Calculated properties

formula & space group & theory & remark & volume [Å³/atom] \\
\hline
Ba2CN2BrCl & P1 & PBEsol & doubtful: it relaxed to a cell whose proportions differ from the given one's by over 8% & 25.1 \\
Tl2Ba2PbCu2O8 & I4/mmm & r²SCAN & - & 15.4 \\